Computed values

When Rh2Ti3W in P4/mmm, no. 123 is calculated with DFT (r2SCAN), the partial DOS of Ti 3d states at E_F per eV and Ti atom is 0.56, the partial DOS of W 5d states at E_F per eV and W atom is 0.62 and the partial DOS of Rh 4d states at E_F per eV and Rh atom is 0.40. We ran r2SCAN with HSE06 band edges on a Hf vacancy in ordered Hf0.25Ti0.75O2 in P-1, no. 2 (at the chemical potential limit most favorable to the defect) and found that its energy of formation for net charge +2 with the electron chemical potential at the VBM is 4.09 eV, its energy of formation for net charge +1 with the electron chemical potential at the VBM is 4.97 eV, its energy of formation for net charge 0 with the electron chemical potential at the VBM is 5.97 eV, its energy of formation for net charge -1 with the electron chemical potential at the VBM is 7.57 eV, its energy of formation for net charge -3 with the electron chemical potential at the VBM is 11.14 eV and its energy of formation for net charge -4 with the electron chemical potential at the VBM is 12.47 eV.